compound; space group; theory; remark; result
YZrZn4; Pmmm; r²SCAN; -; bulk modulus 92 GPa
LaCuGa; C2/m; r²SCAN; -; resistivity times mean free path along worst axis 24.2 ×10⁻¹⁶ Ω m²
Rb3U2TiTe6; C2/m; r2SCAN+rVV10; -; "nearest neighbours (Ti–Te) 2.97 Å; nearest neighbours (U–Te) 3.12 Å; nearest neighbours (Rb–Te) 3.57 Å"
MgCdO2; R-3m; WC; doubtful: it includes the strain energy of another functional's geometry; formation energy -1.87 eV per atom
PbSbO2I; Cmcm; r²SCAN; -; "rms displacement along one axis (O, 0 K) 6.2 pm; rms displacement along one axis (O, 300 K) 11.0 pm; rms displacement along one axis (Sb, 0 K) 3.6 pm; rms displacement along one axis (Sb, 300 K) 9.4 pm; rms displacement along one axis (I, 0 K) 4.5 pm; rms displacement along one axis (I, 300 K) 12.4 pm"
Y2RhIr3Si4; P-4m2; r²SCAN; -; "nearest neighbours (Ir–Si) 2.39 Å; nearest neighbours (Rh–Si) 2.39 Å; nearest neighbours (Y–Si) 3.11 Å"
ordered BaHf0.75Ti0.25O3; Amm2; HSE06; -; calculated band gap with spin-orbit coupling 4.50 eV
β-TeO3(0001)/rhombohedral Al2O3(0001), lattice match 2; -; r2SCAN+rVV10 with HSE06 band edges; -; "valence offset (film less substrate) -0.205 eV; conduction offset (film less substrate) -5.25 eV"